Crystal & Space group & Functional & Remark & Result \\
\hline
CaNi2Sn & P63/mmc & DFT (r2SCAN) & - & states at the Fermi level per eV per atom of its element (Ca 3d) 0.21; states at the Fermi level per eV per atom of its element (Ni 3d) 0.57; states at the Fermi level per eV per atom of its element (Sn 5s) 0.023; states at the Fermi level per eV per atom of its element (Sn 5p) 0.43 \\
Ag$_2$Cu$_3$In$_5$ & P3m1 & DFT (r2SCAN) & doubtful: it includes the strain energy of another functional's geometry & formation energy 0.14 eV/atom \\
LaNbO4 & P21/c & r2SCAN+rVV10 & - & formation energy -3.45 eV/atom \\
Nb$_3$Au$_2$ & I4/mmm & PBEsol + spin-orbit coupling & - & superconducting gap 0.13 meV; gap spread 66 %; London penetration depth 56 nm; coherence length 450 nm; Sommerfeld coefficient with phonon enhancement 12 mJ/(K² mol of formula units); states of both spins at Fermi level 0.69 per eV per atom \\
NbNi$_3$Se$_4$ & P-43m & DFT (r2SCAN) & - & volume 21.0 Å³/atom \\
dehydrated K-natrolite (K$_2$Al$_2$Si$_3$O$_{10}$) & - & DFT (r2SCAN) & - & strongest infrared line 1002 cm-1; strongest infrared line's intensity 1213 km/mol; total infrared intensity 10142 km/mol; highest polar longitudinal frequency 1141 cm-1 \\
Au(111)–Si-terminated La$_2$SiO$_5$(010) (X1 oxyorthosilicate structure) interface & - & r2SCAN+rVV10 & this method failed a lab check: a work of adhesion's change between two substrates & work of separation 0.680 J/m²; work of adhesion (at most twice the metal's surface energy) 0.682 J/m²; contact angle 116 degrees \\
Li$_2$MgHgF$_6$ & R3 & DFT-PBEsol & - & lowest optical phonon at the zone centre (negative if imaginary) 96.66 cm⁻¹; mean electronic relative permittivity 2.556; long-wavelength refractive index (mean over directions) 1.599; birefringence (extraordinary less ordinary index) -0.015 \\